Computed values

Within GGA-PBEsol, PtAuNiGa (P4/mmm, #123) (2/2 superlattice) is found to have a VRH shear modulus G of 47.62 GPa, a Young's modulus (Voigt–Reuss–Hill average) of 132.1 GPa, an isotropic Poisson ratio (VRH) of 0.387, a polycrystalline longitudinal sound velocity of 4.109 km s⁻¹, a speed of sound (shear waves, polycrystal) of 1.763 km s⁻¹ and an elastic-constant Debye temperature T_D of 245.5 K.
the 2D heterostructure PtTeS/WSi₂N₄ was studied in HSE06 with r²SCAN's spin-orbit shift (remark: unreliable, as it has next to no gap), where its calculated E_g(WSi₂N₄) equals 2.730 eV and its calculated E_g(PtTeS) equals 1.230 eV.
BaRhZn₂ (R3̄m, #166) was studied in r²SCAN, where its bare Drude plasma energy equals 4.17 eV, its minimum unscreened plasma energy over polarizations equals 2.10 eV, its lowest plasmon energy ħω_pl equals 9.62 eV, its plasmonic figure of merit −ε′/ε″ at 633 nm equals 0.42, its percentage of solar radiation absorbed by an opaque slab equals 41 % and its T_vis of a 10 nm film equals 33 %.
Within r²SCAN+rVV10, Cs₃La₂Br₉ (R3̄c, #167) is found to have a zz component of the Cs electric-field-gradient tensor in its principal axis system of -3.30 ×10²¹ V/m², an EFG asymmetry parameter η at the Cs site of 0.32, an absolute value of eQV_zz/h at the cesium nucleus of 0.273 MHz, a highest Cs NQR frequency of 0.058 MHz, a zz component of the La electric-field-gradient tensor in its principal axis system of 5.99 ×10²¹ V/m² and an EFG asymmetry parameter η at the La site of 0.00.